Calculated properties

Q: What does DFT-HSE06 give for a neutral B interstitial in TaWRu6 (space group P4/mmm) (32-atom cell)?
A: The density of states within about 0.4 eV of the Fermi level is 0.703 states/eV per atom.

Q: What does DFT-r2SCAN give for rhombohedral Zr₃Cr₂Mn₇ (space group R3̄m)?
A: The mean field temperature is 1730 K, the Curie Weiss temperature is -2480 K and the magnon bandwidth is 451 meV.

Q: What does PET-OMAD-S (machine-learned potential) give for trigonal BaCaZn₂Ag₂ (space group P3̄m1)?
A: The lowest optical phonon at the zone centre (negative if imaginary) is 58.33 cm⁻¹.

Task: estimate the PBEsol+DMFT result for tetragonal MnCuCo₄Sn₂ (space group P4/mmm) ((1,1) superlattice).
Answer: largest lasting moment of a d shell in the paramagnet 3.143 μB and largest instantaneous moment of a d shell 3.382 μB

Task: estimate the r2SCAN+rVV10 result for the tetragonal La₂O₂Te(102)/cubic Ge(100) interface, coincidence cell 2.
Answer: shortest distance across 1.98 Å and interface dipole -2.18 eV

Q: What does r2SCAN+U shifted to the HSE06 gap give for rhombohedral Cr(OH)₃ (space group R3̄)?
A: The onset of direct absorption at 1 per μm is 4.61 eV, the calculated onset above band gap is 0.21 eV, the onset of direct absorption at 10 per μm is 5.31 eV, the direct absorption at 589 nm is 0.00 per μm and the efficiency of an ideal solar cell 0.5 μm thick by direct absorption is 0.0 %.

Task: estimate the DFT-r2SCAN result for the (0001) surface of hcp Ag (space group P63/mmc).
Answer: surface energy 0.92 J/m2
In experiments on Ag (Fm-3m), the mean surface energy is 1.1 J/m² (solid-vapour, at the melting point).

Q: What does DFT-r2SCAN give for the 193Ir Mössbauer spectrum of tetragonal Mg₂IrAg (space group P4/mmm)?
A: The isomer shift against Ir metal (Ir) is -0.24 mm/s.

Task: estimate the DFT-r2SCAN result for monoclinic LiPbAuS₂ (space group P2/c).
Answer: volume 22.5 Å³/atom

Task: estimate the DFT-r2SCAN result for Ca2PbSi3O9 (space group P-1).
Answer: lattice thermal conductivity in r2SCAN at 300 K in the best direction 2.37 W/(m K)

Task: estimate the HISS result for monoclinic SrRuO₄F (space group C2/m).
Answer: largest spin moment on one atom 0.458 μB

Task: estimate the DFT-r2SCAN result for hexagonal Ti (titanium) (space group P6₃/mmc).
Answer: electrons outside the atoms per formula unit 0.02

Q: What does DFT-HSE06 give for Fe3Ru2Pt4Ni3 (space group P2/m) (remark: not the ground state; doubtful: it includes the strain energy of another functional's geometry)?
A: The formation energy is -0.29 eV/atom.

Task: estimate the DFT-r2SCAN result for orthorhombic RbVO₃ (rubidium metavanadate) (space group Pbcm) (300 K).
Answer: median speed (heat carriers) 2.3 km/s

Q: What does r2SCAN+rVV10 give for orthorhombic BaLaCuSe₂S (space group Cmcm)?
A: The vibrational free energy (50 K) is 23 meV/atom, the vibrational free energy (100 K) is 18 meV/atom, the vibrational free energy (200 K) is -7 meV/atom, the vibrational free energy (298 K) is -43 meV/atom, the vibrational free energy (600 K) is -197 meV/atom and the vibrational free energy (1000 K) is -461 meV/atom.

Q: What does rev-vdW-DF2 give for monoclinic AgAuCl₄ (silver tetrachloroaurate) (space group C2/m) (remark: doubtful)?
A: The hole mass (harmonic mean over directions) is 1.302 m_e.

Task: estimate the DFT-r2SCAN result for tetragonal Li₃MgMo₂Pd₁₈ (space group I4mm).
Answer: density 10.14 g/cm³, mean distance to the nearest neighbour 2.713 Å, lattice constant a 5.503 Å, lattice constant c 23.28 Å and mean distance from the Mo site to its 12 nearest neighbours 2.727 Å

Q: What does DFT-HSE06 give for O on the Te site (O_Te) in tetragonal BaTe₃ (barium tritelluride) (space group P4̄2₁m) (crystallographic site 4e, x/a = 0.2, y/b = 0.7, z/c = 0.5) (remark: further charges may be stable)?
A: The transition level above valence band (+2/0) is 0.18 eV, the transition level below conduction band (+2/0) is 1.31 eV, the transition level above valence band (0/-2) is 1.19 eV and the transition level below conduction band (0/-2) is 0.31 eV.

Task: estimate the DFT-r2SCAN result for LiCuO2 (space group C2/m) (at 300 K).
Answer: lattice thermal conductivity (a) 5.6 W/(m K), lattice thermal conductivity (b) 34 W/(m K) and lattice thermal conductivity (c) 7.6 W/(m K)

Q: What does DFT-r2SCAN give for monoclinic HfAu₆Zn (space group C2/m)?
A: The field gradient Vzz (Hf) is 3.97 ×10²¹ V/m², the quadrupole coupling size (Hf) is 324 MHz, the field gradient Vzz (Zn) is -2.69 ×10²¹ V/m² and the field gradient's asymmetry (Zn) is 0.50.

Q: What does DFT-HSE06 give for an O-site vacancy (V_O) in rhombohedral Sr₆YRh(BO₃)₆ (space group R3̄) (Wyckoff site 18f, x = 0.01, y = 0.26, z = 0.19) (remark: further charges may be stable)?
A: The transition level above valence band (+2/+1) is 2.10 eV, the transition level below conduction band (+2/+1) is 2.29 eV, the transition level above valence band (+1/0) is 4.24 eV and the transition level below conduction band (+1/0) is 0.15 eV.

Task: estimate the r2SCAN+rVV10 result for orthorhombic C₃H₄AgN₃ (space group Pna2₁).
Answer: hole mass (along a) 2.4 m_e, hole mass (along b) 5.4 m_e and hole mass (along c) 32 m_e

Task: estimate the DFT-r2SCAN result for hexagonal Zr₆RhSb₂ (space group P6̄2m).
Answer: absorption of a small sphere in water (400 to 700 nm) 15 μm²/μm³ and absorption of a small sphere in water (700 to 1350 nm) 4.4 μm²/μm³

Q: What does DFT-HSE06 give for Sr4Be4Ge19 (space group I-43m)?
A: The calculated band gap is 0.52 eV.

Task: estimate the DFT-r2SCAN result for orthorhombic Ba₂PtGa₃ (space group Fmmm).
Answer: calculated band gap 0.00 eV

Task: estimate the DFT-r2SCAN result for K2SrVB5O12 (space group P21).
Answer: energy above hull 0.0 meV/atom, cohesive energy 6.19 eV/atom and density 2.80 g/cm³

Task: estimate the Stillinger-Weber (force field) result for trigonal Zn₅Hg₃S₈ (space group P3m1) (remark: without LO-TO splitting).
Answer: highest zone-center phonon 456 cm-1

Q: What does DFT-r2SCAN give for rhombohedral CaPd₂Au (space group R3̄m)?
A: The states at Fermi level with spin-orbit coupling is 0.40 per eV per atom.

Task: estimate the DFT-r2SCAN result for monoclinic Pb₂CuNpO₈ (space group C2/m).
Answer: formation energy -1.56 eV/atom

Task: estimate the r2SCAN+rVV10 result for tetragonal Y₄Ni₃Bi₈ (space group P4̄m2).
Answer: colour CIELAB (L*) 75, colour CIELAB (a*) -1, colour CIELAB (b*) 2 and colour CIELAB (C*) 2

Task: estimate the r2SCAN+rVV10 result for monoclinic BrF₅ (bromine pentafluoride) (space group P2₁/c).
Answer: formation energy -1.03 eV/atom

Q: What does HSE06+BSE give for C2H3P (space group Cmc21)?
A: The binding energy of the lowest direct exciton is 2.554 eV and the energy of the lowest bright exciton is 3.937 eV.